r²SCAN+rVV10 predicts that MoOBr2 in Immm has a cell volume V of 176.8 Å³ and a number of atoms in the cell of 8.